Calculated properties

Crystal & Symmetry & Case & Functional & Remark & Result \\
\hline
C9H19BN4O5 & Cc & - & HSE06 hybrid DFT & - & calculated minimum direct energy gap 5.83 eV; calculated E$_{g}$^SOC 5.80 eV \\
V$_{2}$Cr$_{3}$ & I4/mmm & (110) plane strained biaxially by +1% & r2SCAN+rVV10 & - & volume per atom 12.0 Å^3/atom \\
Ba$_{2}$Cu$_{2}$HfS$_{5}$ & C2/m & n-type carriers & HSE06 + spin-orbit coupling & - & maximum PF/τ at 300 K 4.9 ×10¹⁰ W/(m K² s); maximum PF/τ at 600 K 15 ×10¹⁰ W/(m K² s); maximum PF/τ at 900 K 24 ×10¹⁰ W/(m K² s) \\
Ti2Fe2IrPdAl2 & P-4m2 & - & r2SCAN meta-GGA & - & maximum spin moment within an atomic sphere 1.49 Bohr magnetons \\
orthorhombic YF$_{3}$(111)/half-Heusler ThNiSn(110) heterostructure & - & - & r2SCAN+rVV10 with HSE06 band edges & - & valence band offset ΔE$_{v}$ (positive if lower in ThNiSn) -7.16 eV; conduction band offset ΔE$_{c}$ (positive if lower in ThNiSn) 2.93 eV \\
Y$_{6}$Pd$_{2}$Si & P$\bar{6}$2m & - & r2SCAN meta-GGA & - & maximum spin moment within an atomic sphere 0.21 Bohr magnetons \\
LaMoO$_{4}$ & C2/c & - & HSE06 hybrid DFT & - & largest magnitude of the magnetisation integrated over one Mo-centred atomic sphere 0.47 Bohr magnetons \\
film of body-centered cubic Li(110) on orthorhombic Si$_{2}$N$_{2}$O(110) & - & - & r2SCAN+rVV10 & - & shortest interatomic distance across the interface 1.92 Å; interfacial dipole energy -0.326 eV \\
I41/a HfGeO4(112) on I41/amd YPO4(100) & - & - & r2SCAN+rVV10 & - & ideal work of separation (W$_{sep}$) 1.89 J m-2; shortest interatomic distance across the interface 1.88 Å; interfacial dipole energy 0.249 eV \\
amorphous 29.3B$_{2}$O$_{3}$-21.6Al$_{2}$O$_{3}$-21.6P$_{2}$O$_{5}$-27.6SiO$_{2}$ (mol%) & - & - & r2SCAN meta-GGA & a learned potential made the glass & total dielectric constant (electronic + ionic) 4.077 \\
In$_{0.3125}$Ga$_{0.6875}$As$_{0.4375}$Sb$_{0.5625}$/GaSb heterojunction (substrate: InAs(001)) & - & - & HSE06 + spin-orbit coupling & - & conduction band offset ΔE$_{c}$ (positive if lower in In$_{0.3125}$Ga$_{0.6875}$As$_{0.4375}$Sb$_{0.5625}$) 0.470 eV; valence band offset ΔE$_{v}$ (positive if lower in GaSb) -0.162 eV; calculated band gap E$_{g}$ of In$_{0.3125}$Ga$_{0.6875}$As$_{0.4375}$Sb$_{0.5625}$ 0.302 eV; calculated band gap E$_{g}$ of GaSb 0.610 eV \\
Sr$_{2}$PtPI & R3m & - & HSE06 hybrid DFT & - & calculated E$_{gap}$ 0.00 eV \\
C$_{14}$H$_{14}$B$_{2}$CuN$_{2}$O$_{8}$S$_{4}$ & P$\bar{1}$ & - & r2SCAN+rVV10 & - & m$_{e}$* (DOS) 14 mₑ; conduction band effective density of states N$_{c}$ at 300 K 1.3e+21 cm⁻³; energy of the next same-spin conduction band above the lowest conduction band 0.19 eV; spin splitting between the conduction band edges 0.18 eV; m*$_{DOS}$,h 11 mₑ; effective density of states in the valence band at 300 K 8.8e+20 cm⁻³ \\
In$_{6}$Ga$_{3}$BP$_{4}$As$_{6}$ & C2 & - & r2SCAN meta-GGA & - & CBM effective mass 0.06 mₑ \\
Sr$_{2}$MgPt$_{2}$Sn$_{3}$ & Cm & - & r2SCAN meta-GGA & - & R(450 nm) 47 %; R(550 nm) 48 %; R(633 nm) 49 %; R(650 nm) 49 % \\
Fe(SO$_{4}$)$_{2}$ & P1 & - & r2SCAN+U & - & hydrostatic pressure coefficient of the energy gap 10.4 meV/GPa; calculated ∂E$_{g}$/∂(ln V) -0.33 eV; calculated rate of change of the minimum vertical gap with the natural logarithm of volume -0.32 eV; log-log slope of magnetic moment versus volume 0.21; bulk modulus B 31.4 GPa \\